iron distannide (space group Fmmm)
functional: PET-OMat-S (machine-learned potential)
volume of the unit cell (Z = 8): 460.7 Å³

Zn₇Fe₂₂O₄₀ (zinc iron oxide) (space group Cm)
functional: r²SCAN+U
conventional cell volume (138 atoms): 1501 Å³

Sc4PdZnGa2 (space group R-3m)
functional: r²SCAN+D3(BJ)-ATM
unit cell volume (hexagonal axes, Z = 3): 437.1 Å³

neodymium tetraboride (space group P4/mbm)
functional: vdW-DF-cx
unit cell volume (Z = 4): 214.0 Å³

Ge3CSi6 (space group Cm)
functional: GGA-PBE
unit-cell volume: 383.7 Å³
number of formula units Z: 2

chalcopyrite AgInSe2 (space group I-42d)
functional: AM05
unit cell volume (16 atoms): 441.7 Å³

Pb₃Hg₂Te₅ (lead mercury telluride) (space group C2/m)
functional: GGA-PBEsol
unit cell volume: 613.3 Å³
number of atoms in the cell: 20
volume per atom: 30.67 Å³

Hf₆CuTeSe (space group P-6)
functional: HSE
cell volume (9 atoms): 178.7 Å³

In₄GeO₈ (space group C2/m)
functional: LDA
unit cell volume (Z = 2): 335.6 Å³

indium phosphate (space group I-4)
functional: N12
unit cell volume: 220.7 Å³
number of atoms in the cell: 12
volume per atom: 18.39 Å³

TaNbN (space group Cm)
functional: MACE-MPA-0 (machine-learned potential)
unit-cell volume (Z = 6): 246.4 Å³

Ba₆Bi₃O₂ (barium bismuth oxide) (space group I4/mmm)
functional: r²SCAN+rVV10
cell volume V: 798.2 Å³
number of atoms in the cell: 22

Pb3GeS4 (space group Pmn21)
functional: r²SCAN
cell volume: 414.6 Å³
number of atoms in the cell: 16

BaFe₂(SeO₃)₄ (space group P2/c)
functional: HSE
cell volume: 570.0 Å³
number of formula units Z: 2

CdZn6Si42P6 (space group P-31m)
functional: r²SCAN+rVV10
conventional cell volume (Z = 1): 1179 Å³

Y2MgSe4 (space group Fd-3m)
functional: r²SCAN
unit cell volume (56 atoms): 1571 Å³

Ti2MoN3 (space group Immm)
functional: PET-OMat-S (machine-learned potential)
unit cell volume: 117.1 Å³
number of atoms in the cell: 12

EuFCl (space group P4/nmm)
functional: PBEsol+U
unit cell volume (Z = 2): 114.6 Å³

LaScCu4 (space group P6/mmm)
functional: GGA-PBEsol
volume of the conventional unit cell: 104.7 Å³
number of formula units Z: 1

GdCuO₂ (gadolinium copper oxide) (space group P6₃/mmc)
functional: HSE
conventional cell volume: 128.8 Å³
number of atoms in the cell: 8

LaFe₁₂B₆ (lanthanum iron boride) (space group R-3m)
functional: r²SCAN
volume of the conventional unit cell (hexagonal axes, Z = 3): 610.5 Å³

rock-salt lanthanum monosulfide (space group Fm-3m)
functional: GGA-PBE
unit-cell volume: 203.5 Å³
number of atoms in the cell: 8

Zr₂NbSb (zirconium niobium antimonide) (space group P4/mmm)
functional: GGA-PBEsol
volume of the conventional unit cell (Z = 1): 81.69 Å³
volume per atom: 20.42 Å³

RbNaZn₂As₂ (rubidium sodium zinc arsenide) (space group P4mm)
functional: vdW-DF2
volume of the conventional unit cell: 164.1 Å³
number of formula units Z: 1
volume per atom: 27.35 Å³

Ni2TiO4 (space group Fd-3m)
functional: r²SCAN+U
unit-cell volume: 582.4 Å³
number of formula units Z: 8

Ca3BN3 (space group P4/mmm)
functional: r²SCAN+rVV10
unit-cell volume (Z = 1): 101.0 Å³

Ga8Te3Se3S2 (space group P3m1)
functional: PBE+D3(BJ)
unit cell volume: 414.0 Å³
number of atoms in the cell: 16

CaNbB₄ (calcium niobium boride) (space group P6/mmm)
functional: r²SCAN
unit cell volume: 62.70 Å³
number of formula units Z: 1

Mg-Au-Al compound Mg₁₇AuAl₁₁ (space group Cm)
functional: r²SCAN
cell volume V (58 atoms): 1132 Å³

KCu3O4 (space group Cmmm)
functional: r²SCAN+U+rVV10
unit cell volume (16 atoms): 223.4 Å³

In₂ScAlO₆ (indium scandium aluminum oxide) (space group Cm)
functional: MACE-MPA-0 (machine-learned potential)
unit cell volume (Z = 2): 243.9 Å³

Nb-W-Cu-Al compound NbWCu₂Al₄ (space group C2)
functional: MACE-MPA-0 (machine-learned potential)
unit cell volume (48 atoms): 710.8 Å³